Computed values

Calculations on orthorhombic CuBS2 (space group Pna21) with r2SCAN meta-GGA yield a conventional cell volume of 225.8 Å³, a number of atoms in the cell of 16 and a volume per atom of 14.11 Å³.
Calculations on cubic ScZrW4 (space group F-43m) with HSE06 hybrid DFT yield a conventional cell volume of 439.3 Å³ and a number of formula units Z of 4.
Calculations on orthorhombic Hg5S3Te2 (space group Imm2) with Stillinger-Weber (force field) yield a conventional cell volume of 563.7 Å³ and a number of formula units Z of 2.
With PET-OMat-S+D3(BJ) (machine-learned potential), we obtain for monoclinic CaGa4O7 (space group C2/c) a conventional cell volume (Z = 4) of 661.3 Å³ and a volume per atom of 13.78 Å³.
Calculations on tetragonal Cd2MgTe3 (space group I-4m2) with DFT (PBE) yield a conventional cell volume (Z = 2) of 424.3 Å³.
With MACE-MPA-0 (machine-learned potential), we obtain for tetragonal BaAl2Te4 (space group P4/nbm) a conventional cell volume of 520.7 Å³ and a number of atoms in the cell of 14.
Calculations on tetragonal Fe5Si (space group P4/mmm) with SevenNet-0 (machine-learned potential) (remark: doubtful: it relaxed to a cell whose proportions differ from the given one's by over 8%) yield a conventional cell volume of 68.95 Å³ and a number of atoms in the cell of 6.
Calculations on rhombohedral Sr2Sc (space group R-3m) with DFT (PBEsol) yield a conventional cell volume (hexagonal axes, 9 atoms) of 350.3 Å³.